DFT results

PBE gives cubic Fe21In2P6 in Fm-3m (remark: another spin order may be lower) a M_tot of 41.93 μB per formula unit.
r²SCAN predicts that Co2AgCu in P-6m2 (remark: another spin order may be lower) has a M_tot of 3.64 μB per formula unit.
PBE gives rutile-type vanadium(II) fluoride (remark: other calculations of this phase find no net moment) a M_tot of 3.0 μB per formula unit.
r²SCAN gives monoclinic MnSe2O6 in P21/c a M_tot of 3.00 μB per formula unit.
r2SCAN+rVV10 gives monoclinic Mg3VN2Se2 in P21/c (remark: the magnetic order is undecided) a M_tot of 1.00 μB per formula unit.
r²SCAN gives monoclinic Y2Al2Ge3 in C2/m a M_tot of 0.00 μB per formula unit.
HSE06 gives Cs2WO3(TeO3) in Pnma a M_tot of 0.00 μB per formula unit.
PBE gives double perovskite LiNd2IrO6 (remark: 4f moments left out) a M_tot of 2.0 μB per formula unit.
r²SCAN predicts that hexagonal NaRh3B2 in P6/mmm has a M_tot of 0.00 μB per formula unit.
optPBE-vdW gives rhombohedral Zn2SbNi3O8 in R-3m (remark: not the ground state) a M_tot of 5.00 μB per formula unit.
HSE06 gives hexagonal MnNiSi in P63/mmc (remark: other calculations of this phase find no net moment) a M_tot of 3.85 μB per formula unit.
r²SCAN gives tetragonal ScInSn2 in P4/mmm a M_tot of 0.00 μB per formula unit.
r2SCANh gives triclinic Li3Ni5O10 in P1 a M_tot of 0.00 μB per formula unit.
r²SCAN predicts that ZrTiAu6 in C2/m has a M_tot of 0.00 μB per formula unit.
r²SCAN predicts that cubic FeCoPt6 in Fm-3m (remark: another spin order may be lower) has a M_tot of 7.45 μB per formula unit.
r²SCAN predicts that monoclinic AgPd7O12 in P2/m has a M_tot of 0.00 μB per formula unit.
LDA predicts that NbCu7 in Fm-3m (remark: doubtful: the smearing may have much effect on the result) has a M_tot of 0.00 μB per formula unit.
revPBE gives FeTaSe2Te2 in P-6m2 a M_tot of 0.01 μB per formula unit.
mBEEF predicts that tetragonal CoNi2 in I4/mmm has a M_tot of 3.20 μB per formula unit.
r2SCAN+U gives tetragonal Mn2O(SO4) in I41/amd a M_tot of 0.00 μB per formula unit.
LDA+U gives orthorhombic SrCaTiMnO6 in Pmmm (remark: another spin order may be lower) a M_tot of 3.0 μB per formula unit.
PBEsol+U predicts that cubic Ba2FeInO6 in Fm-3m (remark: not the ground state) has a M_tot of 3.37 μB per formula unit.
PBE+U gives orthorhombic RbFeCrF6 in Imma a M_tot of 0.00 μB per formula unit.
r²SCAN predicts that monoclinic Ba2Cu2ThS5 in C2/m has a M_tot of 0.00 μB per formula unit.